Crystal & Space group & System & Functional & Remark & Result \\
\hline
hexagonal Pt$_{2}$Si & - & - & DFT (LDA) & - & near-Fermi-level density of states (DOS, window half-width ≈ 0.2 eV) 0.213 states/eV per atom \\
SrGeSe$_{2}$ & Pmc2$_{1}$ & - & DFT-r2SCAN & - & refractive index for polarisation parallel to the a-axis 3.566; refractive index for light polarized along the b axis 2.950; refractive index for light polarized along the c axis 2.744 \\
ZnGa$_{2}$SeS$_{3}$ & P1 & hole-type charge carriers & r²SCAN+SOC & - & peak thermoelectric power factor per relaxation time at room temperature 15 ×10¹⁰ W/(m K² s); peak thermoelectric power factor per relaxation time at 600 K 43 ×10¹⁰ W/(m K² s); peak thermoelectric power factor per relaxation time at 900 K 63 ×10¹⁰ W/(m K² s) \\
MgSnAsP & I2$_{1}$2$_{1}$2$_{1}$ & - & r²SCAN+rVV10 & - & Sn 5s electron count per atom (filled states) 1.3; VBM-referenced center of mass of the occupied Sn 5s partial DOS -7.87 eV; Sn 5p electron count per atom (filled states) 2.2; As 4s electron count per atom (filled states) 1.7; VBM-referenced center of mass of the occupied As 4s partial DOS -10.22 eV; As 4p electron count per atom (filled states) 4.1 \\
Ni3Zn3Ga2 & Pmmm & - & PBEsol+DMFT & - & long-time d-shell moment in the paramagnet (maximum over sites) 0.063 μB; largest unscreened (instantaneous) d-shell local moment 0.941 μB; effective mass enhancement 1.203 \\
vacancy-ordered double perovskite Rb2SnCl6 & Fm-3m & Sr substituting for Rb, 1 in 8 & MACE-MPA-0 (machine-learned potential) & - & ΔE$_{sub}$ -1.93 eV \\
2H-SnS$_{2}$ & - & V$_\text{S}$ defect & r²SCAN+rVV10 with HSE06 band edges & further charges may be stable & zero-phonon line (ZPL) for hole capture at q = 0 1.51 eV; Franck-Condon shift d$_{FC}$ for capture of a hole by a center of charge 0 0.64 eV; average phonon energy ⟨ħω⟩ for hole trapping at a defect of charge 0 21 meV; classical hole capture barrier (q = 0) 0.30 eV; E$_{em}$ (radiative h⁺ capture, initial charge 0) 0.87 eV; emission linewidth at room temperature for hole capture by the 0 charge state 0.44 eV \\
Mg$_{12}$Pd$_{5}$Ga$_{2}$ & C2/m & - & DFT-r2SCAN & - & intraband plasma frequency 4.52 eV; rms electron group velocity at E$_{F}$ 6.86 ×10⁵ m/s; bulk resistivity × electron mean free path 17.4 ×10⁻¹⁶ Ω m²; smallest principal plasma frequency 3.94 eV; largest intraband plasma frequency 4.97 eV; ρλ product along the best axis 14.6 ×10⁻¹⁶ Ω m² \\
Li$_{4}$Y$_{3}$InS$_{8}$ & R-3m & - & DFT-r2SCAN & - & formation enthalpy -1.85 eV atom⁻¹ \\
BeAlGaTe$_{3}$Se & P1 & - & PET-OMAD-S (machine-learned potential) & - & compression modulus 38 GPa \\
ordered Sc$_{2}$Se$_{0.5}$S$_{2.5}$ & C2/m & Mg$_\text{Sc}$ defect, site 4i at 0.49 0 0.73 & r²SCAN with HSE06 band edges & further charges may be stable & acceptor level (-1/0) above E$_{v}$ 0.30 eV; acceptor level (-1/0) below E$_{c}$ 0.69 eV \\
rhombohedral perovskite lanthanum chromium oxide & - & at 600 K & r²SCAN+U & - & phonon thermal conductivity (κ$_{ph}$) 2.0 W/(m·K); k$_{L}$ (no isotope scattering) 2.0 W/(m·K); lattice thermal conductivity at a crystallite size of 100 nm 2.0 W/(m·K); phononic thermal diffusivity 0.62 mm²/s; C$_{V}$ per unit volume 3.29 MJ/(m³ K); heat-capacity-weighted phonon–phonon linewidth in per cent of frequency 6.1 \\
MgVPd14 & P4/mmm & - & DFT-r2SCAN & - & V magnetic moment 1.62 μB \\
La$_{2}$PtAu$_{3}$ & Pmm2 & - & DFT-r2SCAN & elastically unstable & single-crystal elastic constant C44 9.1 GPa; single-crystal elastic constant C55 -7.4 GPa; single-crystal elastic constant C66 32.1 GPa \\
C14H4S12 & P-1 & - & r²SCAN+rVV10 & doubtful: it includes the strain energy of another functional's geometry & formation enthalpy 0.24 eV atom⁻¹ \\
CeRu2P2 (cerium ruthenium phosphide) & I4/mmm & - & DFT-r2SCAN & - & intraband plasma frequency 2.73 eV; rms electron group velocity at E$_{F}$ 2.86 ×10⁵ m/s; bulk resistivity × electron mean free path 21.3 ×10⁻¹⁶ Ω m²; smallest principal plasma frequency 2.47 eV; largest intraband plasma frequency 3.19 eV; ρλ product along the best axis 18.5 ×10⁻¹⁶ Ω m² \\
Ba$_{2}$CaSbBr$_{2}$Cl & P4/mmm & - & DFT-PBEsol & - & formation enthalpy -1.85 eV atom⁻¹ \\
MnTiTe$_{4}$ & P2/m & - & r²SCAN+rVV10 & - & Te 5p electron count per atom (filled states) 4.4; occupied Te 5p band center relative to the Fermi level -2.70 eV \\
K$_{2}$SbBr$_{5}$ & C2 & - & r²SCAN+rVV10 & - & ρ$_{calc}$ 3.09 g/cm3 \\
Fe$_{3}$CrO$_{6}$ & Cm & - & DFT-HSE06 & the magnetic order is undecided & site magnetic moment (max.) 3.95 μB; μ_0M_s 0.00 T; energy of the lowest non-ferromagnetic order relative to the ferromagnetic state -177 meV per magnetic atom \\
Sc2Co3Si & P63/mmc & - & DFT-r2SCAN & - & compression modulus 137 GPa \\
PdCu$_{5}$Al$_{6}$ & Cmmm & - & DFT-r2SCAN & - & mean atomic volume 13.1 Å^3/atom \\
RhPd$_{6}$Pt & P4/mmm & - & DFT-r2SCAN & - & compression modulus 198 GPa \\
SrCuS$_{2}$ & Cmcm & - & DFT-r2SCAN & - & compression modulus 52 GPa \\
Ti$_{2}$VO$_{2}$(PO$_{4}$)$_{2}$ & P2$_{1}$/c & - & r²SCAN+U and HSE06 & - & highest polar longitudinal optical phonon frequency 1230 1/cm \\
NiV11O18 & P1 & - & r²SCAN+U & the magnetic order is undecided & magnetization M 0.63 μB/atom \\
CaSnO$_{3}$/LaAl$_{0.5}$In$_{0.5}$O$_{3}$ heterojunction, strained to SrTiO$_{3}$ (001) & - & - & a dielectric-dependent hybrid+SOC & this method failed a lab check: barrier for electrons & conduction band offset E$_{c}$(LaAl$_{0.5}$In$_{0.5}$O$_{3}$) − E$_{c}$(CaSnO$_{3}$) 1.850 eV \\
LaRuSi & P4/nmm & - & DFT-r2SCAN & - & plasma frequency along the a axis 3.3 eV; plasma frequency ω$_{p}$ along c 3.9 eV \\
NiFe$_{2}$V$_{3}$(PO$_{4}$)$_{6}$ & P1 & - & r²SCAN+U & - & Ni magnetic moment 1.72 μB \\
K2SnO3 & Pnma & - & DFT-r2SCAN & - & energy spacing of the two uppermost valence bands 0.00 eV \\
a-La$_{0.9}$Si$_{0.1}$O$_{1.55}$ gate dielectric on Si & - & - & DFT-r2SCAN & a learned potential made the glass; this method failed its lab check & insulator mass density ρ 5.859 g/cm3; ion-clamped dielectric constant of the insulator 4.003 \\
HgSbP & P3m1 & at 300 K & r²SCAN+rVV10 & - & κ$_{ph}$ ∥ a 1.6 W/(m·K); κ$_{ph}$ ∥ b 1.6 W/(m·K); κ$_{L}$ along c 1.0 W/(m·K) \\